formula; symmetry; case; method; vacuum work function [eV]
ordered AgTe₁.₅S₀.₅; Cc; (13-2) face, Ag₄Te₅-terminated, with TeS₂ beneath; r²SCAN+rVV10; 4.8
PbTiS₂ (lead titanium sulfide); R-3m; (01-12) face; r2SCAN; 4.6
intermetallic MgScNiCu; F-43m; (110) face, 8.8 Å thick film; HSE06; 3.6
Ti₆PtSb (titanium platinum antimonide); Pm-3; (211) face; r2SCAN; 3.7
TiGeSi; Cmcm; (131) surface; r2SCAN; 4.5
Sr₂Au₃Si (strontium gold silicide); Pmm2; (010) face, SrAu₂-terminated, with SrAuSi beneath; r2SCAN; 3.2
Ca₂Pt₆B (calcium platinum boride); Fm-3m; (111) face, CaPt₃-terminated, with B beneath; r2SCAN; 4.3
intermetallic La₆Ag₅Al; Cmmm; (010) face, 8.0 Å thick film; optPBE-vdW; 3.2